Ca8N2Sb2TeSe (Amm2)
functional: GGA-PBEsol
minimum optical phonon frequency ω_min at the Γ point (imaginary modes negative): 53.83 cm⁻¹

Bi(TeO3)F (P2_1/m)
functional: r²SCAN
ΔE_hull: 35 meV atom⁻¹
E_coh: 3.81 eV/atom
crystallographic density Dx: 5.98 g cm⁻³
formation energy with SOC: -1.383 eV/atom

Y2MnO2Se2 (P-4m2)
functional: r²SCAN
shear elastic modulus: 38.4 GPa
tensile modulus: 98.8 GPa
Poisson's ratio: 0.29
crystallographic density Dx: 5.27 g cm⁻³
bulk modulus: 75.9 GPa
universal elastic anisotropy index: 0.76

Hf2NiP (P2_1/m)
functional: r²SCAN
density of states at the Fermi level with spin-orbit coupling: 0.51 per eV per atom
cohesive energy with SOC: 6.04 eV/atom